Ca2BiMnO6 (space group Cmc2_1) was studied in r2SCAN+U, where its unit-cell volume equals 580.0 Å³ and its number of atoms in the cell equals 40.
Within SevenNet-l3i5 (machine-learned potential), MoCo2NiSi8 (space group R3m) is found to have a unit-cell volume (hexagonal axes, Z = 3) of 487.3 Å³.
Mg2CdZnO4 (space group R3m) was studied in PET-OMAD-S (machine-learned potential), where its unit-cell volume (hexagonal axes) equals 248.0 Å³, its number of atoms in the cell equals 24 and its volume per atom equals 10.33 Å³.
Ba2Se3 (space group I4_1md) was studied in HSE06 hybrid DFT, where its unit-cell volume (20 atoms) equals 649.6 Å³.
Y2AlS (space group Cmcm) was studied in r2SCAN meta-GGA, where its unit-cell volume equals 369.6 Å³ and its number of atoms in the cell equals 16.
Hf2WAlGa2 (space group C2/m) was studied in HSE06 hybrid DFT, where its unit-cell volume (Z = 2) equals 206.7 Å³.
ZnSn (space group P-6m2) was studied in MS2, where its unit-cell volume (Z = 1) equals 42.15 Å³.
KMgHF2 (space group P4/mmm) was studied in r2SCAN+rVV10, where its unit-cell volume (5 atoms) equals 62.30 Å³.
CsCeTeCl2 (space group Cmcm) was studied in r2SCAN+rVV10, where its unit-cell volume (Z = 4) equals 761.4 Å³.
ε-tantalum nitride (space group P-62m) was studied in r2SCAN meta-GGA, where its unit-cell volume equals 68.48 Å³, its number of formula units Z equals 3 and its volume per atom equals 11.41 Å³.
Within DFT (PBE), rock-salt hafnium carbide is found to have a unit-cell volume of 101.1 Å³ and a number of formula units Z of 4.
Ba3SrH6N2Se12 (space group P-6) was studied in DFT (PBE), where its unit-cell volume (24 atoms) equals 586.3 Å³.
Within HSE06 hybrid DFT, Mg6TiO8 (space group Fm-3m) is found to have a unit-cell volume (60 atoms) of 597.6 Å³.
Within r2SCAN meta-GGA, CaB2HfO6 (space group R-3c) is found to have a unit-cell volume (hexagonal axes) of 680.6 Å³ and a number of formula units Z of 6.
lithium triniobate (space group P2_1/c) was studied in PBE0, where its unit-cell volume (48 atoms) equals 548.6 Å³.
Within r2SCAN meta-GGA, SrPdTe (space group F-43m) is found to have a unit-cell volume of 326.8 Å³, a number of atoms in the cell of 12 and a volume per atom of 27.24 Å³.